optB88-vdW gives hexagonal zinc selenide (ZnSe) [P63/mmc] a unit-cell volume of 79.99 Å³ and a number of atoms in the cell of 4.

HSE06+D3(BJ) predicts that rhombohedral Y2SSe2 [R3m] has a unit cell volume (hexagonal axes, Z = 3) of 388.2 Å³.

r²SCAN gives Ca3ScPS3 [P4/mmm] a cell volume of 175.2 Å³ and a number of atoms in the cell of 8.

PET-OMAD-S (machine-learned potential) gives B2 YZn [Pm-3m] a cell volume (Z = 1) of 43.65 Å³.

PET-OMat-S (machine-learned potential) gives VCr2Mn [I4/mmm] a unit-cell volume of 187.2 Å³ and a number of atoms in the cell of 16.

PET-OMat-S (machine-learned potential) predicts that trigonal barium calcium magnesium antimonide (BaCa2Mg6Sb6) [P-31m] has a unit-cell volume (Z = 1) of 456.1 Å³.

HSE06 gives Ti4CN3 [Pmmm] a unit-cell volume (Z = 1) of 75.70 Å³ and a volume per atom of 9.463 Å³.

r²SCAN+rVV10 gives hexagonal Hf-Ta-Mn compound Hf2TaMn3 [P63/mmc] a volume of the unit cell (Z = 2) of 196.9 Å³.

r²SCAN+U+rVV10 predicts that trigonal copper rhenium oxide (CuReO4) [P-3] has a cell volume of 203.3 Å³ and a number of formula units Z of 2.

PET-OMat-S (machine-learned potential) predicts that ZrNb3FeN5 [Imm2] has a cell volume (20 atoms) of 220.7 Å³ and a volume per atom of 11.03 Å³.

HSEsol gives monoclinic AgSO3 [P21/m] a volume of the conventional unit cell of 233.2 Å³ and a number of formula units Z of 4.

r²SCAN predicts that Ag8In [I4/mmm] has a volume of the conventional unit cell (18 atoms) of 319.7 Å³.

r²SCAN+rVV10 predicts that rhombohedral radium lead hafnium sulfide (RaPbHf2S6) [R3] has a unit cell volume (hexagonal axes, Z = 3) of 731.4 Å³.

LDA gives KO3Cl phase II [R3m] a unit cell volume (hexagonal axes) of 220.1 Å³, a number of atoms in the cell of 15 and a volume per atom of 14.68 Å³.

r²SCAN predicts that cubic manganese nitride (Mn4N) [Pm-3m] (remark: doubtful) has a volume of the unit cell (Z = 1) of 63.56 Å³.

PBEsol predicts that trigonal GeSiC [P3m1] has a unit cell volume (Z = 2) of 82.25 Å³.

HSE06 gives monoclinic lutetium protactinium zirconium oxide (LuPaZrO6) [C2/c] a unit-cell volume (Z = 4) of 436.3 Å³.

r²SCAN+SOC predicts that monoclinic Ag2ZnGeS3Te [Cm] has a unit cell volume (Z = 2) of 373.7 Å³.

SevenNet-l3i5 (machine-learned potential) predicts that tetragonal magnesium zinc oxide (Mg3ZnO4) [P4/mmm] has a conventional cell volume of 78.34 Å³ and a number of formula units Z of 1.

r²SCAN gives orthorhombic lithium copper fluoride (LiCuF4) [P21212] a unit cell volume of 121.3 Å³ and a number of atoms in the cell of 12.

PBEsol predicts that rhombohedral TaMoCSi [R3m] has a unit cell volume (hexagonal axes, 12 atoms) of 159.8 Å³.

r²SCAN gives monoclinic magnesium cadmium scandium nitride (MgCdScN) [P2/m] a volume of the conventional unit cell of 144.4 Å³, a number of atoms in the cell of 8 and a volume per atom of 18.06 Å³.

r²SCAN gives KCoH3 [P63/mmc] a unit cell volume of 123.3 Å³, a number of formula units Z of 2 and a volume per atom of 12.33 Å³.

r²SCAN gives orthorhombic La-Ag-Au compound LaAgAu [Pmma] a volume of the unit cell (6 atoms) of 147.5 Å³.